Computed values

DFT (r2SCAN) predicts that HfCuAl5 in P4/mmm has a unit cell volume (Z = 1) of 114.8 Å³.

DFT-PBE gives ordered GaP0.8Sb0.2 in Cm a unit cell volume (20 atoms) of 451.9 Å³.

PET-MAD-S 1.6 (machine-learned potential) predicts that Mg2Ga6N in Fm-3m has a unit cell volume of 630.1 Å³ and a number of atoms in the cell of 36.

DFT (r2SCAN) predicts that LiAc2BiS5 in Cmc2_1 has a unit cell volume (Z = 4) of 881.3 Å³.

DFT (r2SCAN) gives La2O2Te (lanthanum oxytelluride) in I4/mmm a unit cell volume of 224.4 Å³ and a number of atoms in the cell of 10.

r2SCAN+rVV10 gives MgScAlO4 in P2_1/m a unit cell volume (Z = 2) of 150.1 Å³ and a volume per atom of 10.72 Å³.

r2SCAN+rVV10 predicts that BiSCl (bismuth thiochloride) in P2_1/m has a unit cell volume of 158.9 Å³, a number of atoms in the cell of 6 and a volume per atom of 26.48 Å³.

optB88-vdW predicts that Hf3As2S3 in P-62m has a unit cell volume (8 atoms) of 165.5 Å³.

vdW-DF2 predicts that PtPdLiGa in P4mm has a unit cell volume of 62.20 Å³ and a number of atoms in the cell of 4.

PET-MAD-S 1.6+D3(BJ) (machine-learned potential) predicts that zinc-blende cadmium monosulfide in F-43m has a unit cell volume of 199.8 Å³ and a number of atoms in the cell of 8.

PET-OMat-S (machine-learned potential) predicts that MgRh6Pd in C2/m has a unit cell volume (16 atoms) of 230.4 Å³.

DFT (LDA) gives Zn5Ge3O8 in Cm a unit cell volume (Z = 2) of 387.2 Å³ and a volume per atom of 12.10 Å³.